Simulation summary

Sc2NbWC3H in R3m, No. 160, compare: mixture by BEEF-vdW against the same mixture relaxed again -> BEEF-vdW energy relative to the mixture of competing phases 7 meV/atom